Simulation summary

At the DFT (r2SCAN) level, monoclinic Be5Cu15Mg13 (Cm) shows a net moment of 0.00 μB per atom.
According to DFT (r2SCAN), tetragonal RuMnO4 (I4_1md) has a net moment of 0.00 μB per atom.
At the DFT (r2SCAN) level, Ba3Nb2O8 (C2/m) shows a net moment of 0.00 μB per atom.
At the r2SCAN+rVV10 level, Ga2AlS4 (P63/mmc) shows a net moment of 0.00 μB per atom.
At the DFT (r2SCAN) level, orthorhombic YKP2O7 (Cmcm) shows a net moment of 0.00 μB per atom.
At the r2SCAN+U level, Zn2FeScO5 (C2/m) shows a net moment of 0.00 μB per atom.
At the r2SCAN+U+rVV10 level, triclinic MnAg2LaCl8 (P-1) shows a net moment of 0.33 μB per atom.
At the r2SCAN+U level, rhombohedral Ti4VP6O24 (R-3) shows a net moment of 0.09 μB per atom.
According to DFT (r2SCAN), rhombohedral Ni15Mn2Y2 (R-3m) has a net moment of 0.78 μB per atom.
At the DFT (r2SCAN) level, monoclinic Nb4CaO8 (Cm) shows a net moment of 0.00 μB per atom.
At the DFT (r2SCAN) level, orthorhombic Zn6Mn (Cmmm) shows a net moment of 0.45 μB per atom.
According to DFT (r2SCAN), monoclinic Sc2Y5La4 (C2/m) has a net moment of 0.00 μB per atom.
At the DFT (r2SCAN) level, Ti3VC2 (Imma) shows a net moment of 0.00 μB per atom.
At the DFT (r2SCAN) level, InTi2N MAX phase shows a net moment of 0.00 μB per atom.
According to DFT (r2SCAN), tetragonal CuPd2Cr (P4/mmm) has a net moment of 0.00 μB per atom.
According to DFT (r2SCAN), hexagonal Ta3YO6 (P-62m) has a net moment of 0.00 μB per atom.